Computed values

At the optB88-vdW level, rhombohedral CsIrS2 in R3m (remark: without LO-TO splitting) shows a highest Γ-point phonon frequency of 338 cm-1.